First-principles data

According to DFT-r2SCAN, Y₄ZnGa₃ [Imm2] has a unit cell volume (Z = 2) of 381.1 Å³.
At the DFT-PBEsol level, SrCu2SiS4 [I-42m] shows a unit-cell volume (Z = 2) of 306.7 Å³ and a volume per atom of 19.17 Å³.
According to DFT-r2SCAN, MoCrAlB₂ [Cmcm] has a conventional cell volume of 208.2 Å³ and a number of formula units Z of 4.
According to DFT-r2SCAN, KLiPtF6 [P312] has a unit cell volume (9 atoms) of 138.0 Å³.
At the DFT-r2SCAN level, Fe₆ZnInH₂ [Fm3̄m] shows a unit cell volume of 427.6 Å³, a number of atoms in the cell of 40 and a volume per atom of 10.69 Å³.
At the DFT-PBEsol level, Cs4BeBi2 [R-3m] shows a cell volume V (hexagonal axes) of 1057 Å³, a number of formula units Z of 3 and a volume per atom of 50.31 Å³.
At the HISS+SOC level, PdTe [Cmcm] shows a volume of the unit cell (8 atoms) of 184.4 Å³.
According to r2SCAN+U, Sr₂OsMoO₆ [P2₁/c] has a unit cell volume (20 atoms) of 253.8 Å³.